{"formula": "Ni4Sb3Te2", "sg": "#166", "xc": "r2SCAN meta-GGA", "E_form [eV atom⁻¹]": -0.18}
{"formula": "MoRhSi", "sg": "#62", "xc": "r2SCAN meta-GGA", "EFG tensor eigenvalue Vzz for Mo [×10²¹ V/m²]": -4.01, "EFG asymmetry parameter η at the Mo site": 0.11, "Mo quadrupolar coupling magnitude [MHz]": 2.13, "highest ν_NQR(Mo) [MHz]": 0.638, "EFG tensor eigenvalue Vzz for Rh [×10²¹ V/m²]": 1.46, "EFG asymmetry parameter η at the Rh site": 0.98}